Computed values

Crystal	Space group	Theory	E(VB) − E(VB−1) [eV]
Y2O2(SO4)	I-42m	r²SCAN	0.02
TlAsO4	Cmcm	r²SCAN	0.00